Simulation summary

CaLaAuTe3 (space group Cmcm) by r²SCAN+rVV10 -> shear elastic modulus 15.9 GPa, tensile modulus 42.4 GPa, Poisson's ratio (μ) 0.33, density ρ 6.82 g/cm^3, bulk modulus 41.8 GPa, universal anisotropy index A^U 1.5